Simulation summary

1. RbO3F (R3m): SevenNet-l3i5+D3(BJ) (machine-learned potential) energy of formation -0.32 eV per atom
2. Pd3Tl2BiS (R3m): r²SCAN energy of formation -0.27 eV per atom
3. La2YGa4Cl (I4/mcm): GGA-PBE energy of formation -0.98 eV per atom
4. Ba2YPaO6 (Fm-3m): r²SCAN energy of formation -3.61 eV per atom
5. LiPt7 (Fm-3m): r²SCAN energy of formation -0.28 eV per atom
6. Cs2FeCl5 (P4/mmm): r2SCAN+U+rVV10 energy of formation -1.74 eV per atom
7. Rb2CoS2 (Ibam): GGA-PBE energy of formation -0.78 eV per atom
8. LaNiPt4 (Cmmm): r²SCAN energy of formation -0.77 eV per atom
9. TiNb3 (Cmcm): r²SCAN energy of formation 0.02 eV per atom
10. Mg2Mn3O8 (R-3m): r2SCAN+U energy of formation -2.24 eV per atom
11. matlockite-type PbIF: r²SCAN energy of formation -1.67 eV per atom
12. Co3Ni2Pt (C2/m): r²SCAN energy of formation -0.03 eV per atom
13. Pt2CuZn (R-3m), no spin: r²SCAN energy of formation -0.41 eV per atom
14. GaTeI (Pmn2_1): GGA-PBE energy of formation -0.43 eV per atom
15. KCaP (Pnma): r2SCAN+rVV10 energy of formation -0.97 eV per atom
16. Cd4GeS6 (Cc): r2SCANh energy of formation -0.73 eV per atom
17. NaAlV2O7 (P2_1/c): r²SCAN energy of formation -2.65 eV per atom
18. wilkmanite (Ni3Se4): r2SCAN+rVV10 energy of formation -0.34 eV per atom
19. AgNO3 (Pbca): r2SCAN+rVV10 energy of formation -0.33 eV per atom [measured: formation enthalpy = -120.5 kJ/mol, or -0.2498 eV/atom (298 K)]
20. GeSiCSn (P3m1): revPBE (remark: doubtful: it includes the strain energy of another functional's geometry) energy of formation 0.52 eV per atom
21. YCl (R-3m): GGA-PBE energy of formation -1.54 eV per atom
22. MgAg4Cd3 (R-3m): GGA-PBEsol energy of formation -0.09 eV per atom
23. Zn2TiSe4 (I-42m): HSE06+D3 energy of formation -0.83 eV per atom
24. Ti4Mn3Fe5 (P-3m1): r²SCAN energy of formation -0.09 eV per atom